DFT results

* ZnPd3O7 [R-3]: HSE06 calculated minimum direct band gap 2.85 eV
* ZrMnCoGe [F-43m], in the unit cell of TiMnCoGe: PBEsol largest on-site spin moment 0.000 Bohr magnetons
* B4 ZnO, chlorine on the oxygen site neighboring nitrogen on the oxygen site: HSE06 net spin moment at charge +1 1 Bohr magnetons, net spin moment at charge 0 0 Bohr magnetons
* Ba2V2O7 [C2/m]: PBEsol static relative permittivity 10.0 [observed: Ba2V2O7 (P-1): static permittivity 7 (ceramic, at microwave frequency)]
* NiAs-type IrSn [P63/mmc]: r2SCAN interband ε2 at 0.5 eV 8.5, interband ε2 at 0.75 eV 13, interband ε2 at 1 eV 16, interband ε2 at 1.25 eV 18, interband ε2 at 1.5 eV 26, interband ε2 at 2 eV 16
* Ca2Ti6O11N2 [Cm]: r2SCAN VB1–VB2 splitting 0.09 eV
* CuZnGaSe3 [Cm], magnesium on the gallium site, at the defect's most favorable μ limit: r²SCAN with HSE06 band edges formation energy for EF in the middle of the band gap 0.08 eV
* Hf5Ga3B [P63/mcm]: r2SCAN distance between the nearest hafnium and boron atoms 2.38 angstrom, distance between the nearest hafnium and gallium atoms 2.79 angstrom, nearest-neighbour spacing d(Hf–Hf) 2.81 angstrom
* Au2SiBi [R-3m]: r2SCAN calculated fundamental gap including spin–orbit effects 0.00 eV
* LaPdTe [P-6m2]: r²SCAN+rVV10 ΔEf -1.30 eV atom⁻¹
* BaNb2O6 [Pbam], native oxygen interstitial: r²SCAN with HSE06 band edges emission FWHM at 300 K for electron capture in charge state -1 0.75 eV
* ZrFeBC [P4/nmm]: r2SCAN mean Zr Bader volume 11.6 Å³, mean Fe Bader volume 11.0 Å³, mean B Bader volume 7.4 Å³, mean C Bader volume 13.4 Å³